First-principles data

HgGa2Se3Te (space group P1), neutral Ga vacancy (site 2 of 2), 35-atom cell by GGA-PBEsol (remark: doubtful) => theoretical max. energy gap near EF 0.331 eV
Pm-3m PrHg(110) on F-43m BeTe(110) by r2SCAN+rVV10 with HSE06 band edges (remark: this method failed a lab check: a barrier's change between two metals on one substrate; 4f levels left out) => Schottky barrier Φn 1.08 eV, Schottky barrier Φp 1.31 eV
Ge4TeSe3 (space group Pmn21) by r2SCAN+rVV10 => electron density-of-states effective mass 0.75 m_0, Nc at 300 K 1.6e+19 per cm³, spacing of the two lowest CBs 0.00 eV, effective mass (holes) 0.18 m_0, hole DOS mass mdh 1.0 m_0, NV (300 K) 2.7e+19 per cm³
Ac4AgLiO8 (space group Cmmm, orthorhombic) by r2SCAN with spin–orbit coupling => spin splitting of the valence band 0.00 meV, linear spin-splitting coefficient for holes 0.00 eV Å, conduction-band spin splitting 0.00 meV, coefficient α of the linear-in-k spin splitting in the conduction band 0.00 eV Å
CrNi5 (space group Cmmm) by r2SCAN meta-GGA => elastic tensor component C11 272 GPa, elastic tensor component C12 158 GPa, elastic tensor component C13 152 GPa, elastic tensor component C22 287 GPa, elastic tensor component C23 156 GPa, elastic tensor component C33 275 GPa
HfPtS4 (space group P-3m1, trigonal), neutral sulfur antisite on the platinum site, 24-atom supercell, elemental reference states by r2SCAN+D3(BJ) => E_f 2.95 eV
ZnSb2O6 (100) [P42/mnm] on top of Ba2SnO4 (001) [I4/mmm] by r2SCAN+rVV10 => ideal work of separation 0.493 J/m2, shortest interatomic distance across the interface 2.72 angstrom, interfacial dipole 2.08 eV
GaLiO8W2 (space group P2/c, monoclinic) by r2SCAN meta-GGA (remark: without LO-TO splitting) => highest Γ-point phonon frequency 997 cm-1
Ca4N8Ta3Zn (space group R-3m, rhombohedral) by r2SCAN meta-GGA => Fermi-level density of states g(EF) in the presence of SOC 0.14 per eV per atom, E_coh with spin-orbit coupling 5.68 eV per atom
beta-Si3N4 (space group P63/m), Mg on Si's site next to Si on N's site by HSE06 hybrid DFT => total spin moment for q = +3 0 μ_B, total spin moment for q = +1 0 μ_B, total spin moment for q = 0 1 μ_B, total spin moment for q = -1 0 μ_B, total spin moment for q = -2 1 μ_B, total spin moment for q = -3 0 μ_B
NbPt6Zn (space group P4/mmm, tetragonal) by r2SCAN meta-GGA => Zn quadrupolar coupling constant CQ (absolute value) 2.84 MHz, highest-frequency Zn NQR line 0.853 MHz
Cu6Pt5Zn (space group Immm, orthorhombic) by r2SCAN meta-GGA => density of electronic states at εF 0.36 per eV per atom